Simulation summary

- LiMnPO4 in Cmcm, no. 63: r2SCAN+U vibrational entropy (50 K) 4.9 J/(mol K), vibrational entropy (100 K) 24.5 J/(mol K), vibrational entropy (200 K) 72.1 J/(mol K), vibrational entropy (298 K) 114.8 J/(mol K), vibrational entropy (600 K) 211.4 J/(mol K), vibrational entropy (1000 K) 293.3 J/(mol K)
- Li2TaO3 in C2/m: DFT-r2SCAN vibrational entropy (50 K) 6.0 J/(mol K), vibrational entropy (100 K) 23.4 J/(mol K), vibrational entropy (200 K) 68.4 J/(mol K), vibrational entropy (298 K) 109.2 J/(mol K), vibrational entropy (600 K) 199.8 J/(mol K), vibrational entropy (1000 K) 273.0 J/(mol K)
- Y2CrVO8 in F222: r2SCAN+U vibrational entropy (100 K) 54 J/(mol K), vibrational entropy (200 K) 151 J/(mol K), vibrational entropy (298 K) 232 J/(mol K), vibrational entropy (600 K) 407 J/(mol K), vibrational entropy (1000 K) 551 J/(mol K)
- C13H9CoNO5 in C2/c, no. 15: r2SCAN+rVV10 vibrational entropy (50 K) 38 J/(mol K), vibrational entropy (100 K) 99 J/(mol K), vibrational entropy (200 K) 212 J/(mol K), vibrational entropy (298 K) 310 J/(mol K), vibrational entropy (600 K) 577 J/(mol K), vibrational entropy (1000 K) 847 J/(mol K)
- FeIr3 in Pm-3m, no. 221: DFT-r2SCAN vibrational entropy (50 K) 12.8 J/(mol K), vibrational entropy (100 K) 48.0 J/(mol K), vibrational entropy (200 K) 104.4 J/(mol K), vibrational entropy (298 K) 141.6 J/(mol K), vibrational entropy (600 K) 209.6 J/(mol K), vibrational entropy (1000 K) 260.4 J/(mol K)
- Na2Al2TeS3 in C2, no. 5: r2SCAN+rVV10 vibrational entropy (50 K) 33.6 J/(mol K), vibrational entropy (100 K) 88.8 J/(mol K), vibrational entropy (200 K) 181.6 J/(mol K), vibrational entropy (298 K) 248.8 J/(mol K), vibrational entropy (600 K) 380.0 J/(mol K), vibrational entropy (1000 K) 479.2 J/(mol K)
- MnAl2AsO8 in Cmmm, no. 65: r2SCAN+U vibrational entropy (50 K) 2 J/(mol K), vibrational entropy (100 K) 18 J/(mol K), vibrational entropy (200 K) 80 J/(mol K), vibrational entropy (298 K) 149 J/(mol K), vibrational entropy (600 K) 317 J/(mol K), vibrational entropy (1000 K) 460 J/(mol K)
- rhombohedral AgTaO3 in R3c, no. 161: DFT-r2SCAN vibrational entropy (50 K) 16.0 J/(mol K), vibrational entropy (100 K) 45.0 J/(mol K), vibrational entropy (200 K) 95.5 J/(mol K), vibrational entropy (298 K) 133.5 J/(mol K), vibrational entropy (600 K) 211.5 J/(mol K), vibrational entropy (1000 K) 272.5 J/(mol K)
- Mg2MnSc2S6 in C2/m, no. 12: DFT-r2SCAN vibrational entropy (50 K) 18 J/(mol K), vibrational entropy (100 K) 77 J/(mol K), vibrational entropy (200 K) 204 J/(mol K), vibrational entropy (298 K) 298 J/(mol K), vibrational entropy (600 K) 480 J/(mol K), vibrational entropy (1000 K) 618 J/(mol K)
- AgAsTeO6 in P-31c, no. 163: DFT-r2SCAN vibrational entropy (50 K) 19.8 J/(mol K), vibrational entropy (100 K) 54.0 J/(mol K), vibrational entropy (200 K) 118.8 J/(mol K), vibrational entropy (298 K) 176.4 J/(mol K), vibrational entropy (600 K) 306.9 J/(mol K), vibrational entropy (1000 K) 414.9 J/(mol K)
- Zn2InGaO5 in P63/mmc, no. 194: DFT-r2SCAN vibrational entropy (50 K) 11.7 J/(mol K), vibrational entropy (100 K) 44.1 J/(mol K), vibrational entropy (200 K) 117.0 J/(mol K), vibrational entropy (298 K) 180.0 J/(mol K), vibrational entropy (600 K) 316.8 J/(mol K), vibrational entropy (1000 K) 426.6 J/(mol K)
- CdO in I4/mcm, no. 140: DFT-r2SCAN vibrational entropy (50 K) 6.6 J/(mol K), vibrational entropy (100 K) 19.0 J/(mol K), vibrational entropy (200 K) 40.6 J/(mol K), vibrational entropy (298 K) 57.0 J/(mol K), vibrational entropy (600 K) 89.4 J/(mol K), vibrational entropy (1000 K) 114.2 J/(mol K); vs experimental value: CdO (rock-salt): standard entropy 54.8 J/(mol K) (298 K)
- α-SnTe: r2SCAN+rVV10 vibrational entropy (50 K) 21.6 J/(mol K), vibrational entropy (100 K) 49.0 J/(mol K), vibrational entropy (200 K) 81.4 J/(mol K), vibrational entropy (298 K) 101.0 J/(mol K), vibrational entropy (600 K) 135.6 J/(mol K), vibrational entropy (1000 K) 161.0 J/(mol K); vs experimental value: SnTe (Fm-3m): standard entropy 98.7 J/(mol K) (298 K)
- Hf3AlN in Cmcm, no. 63: DFT-r2SCAN vibrational entropy (50 K) 12.5 J/(mol K), vibrational entropy (100 K) 45.5 J/(mol K), vibrational entropy (200 K) 101.5 J/(mol K), vibrational entropy (298 K) 142.5 J/(mol K), vibrational entropy (600 K) 223.5 J/(mol K), vibrational entropy (1000 K) 286.0 J/(mol K)
- LiSi2N3 in Cmc21, no. 36: DFT-r2SCAN vibrational entropy (50 K) 0.6 J/(mol K), vibrational entropy (100 K) 6.0 J/(mol K), vibrational entropy (200 K) 30.0 J/(mol K), vibrational entropy (298 K) 58.2 J/(mol K), vibrational entropy (600 K) 133.2 J/(mol K), vibrational entropy (1000 K) 201.6 J/(mol K)
- MnScInF6 in P312, no. 149: r2SCAN+U vibrational entropy (50 K) 48.6 J/(mol K), vibrational entropy (100 K) 109.8 J/(mol K), vibrational entropy (200 K) 210.6 J/(mol K), vibrational entropy (298 K) 284.4 J/(mol K), vibrational entropy (600 K) 431.1 J/(mol K), vibrational entropy (1000 K) 542.7 J/(mol K)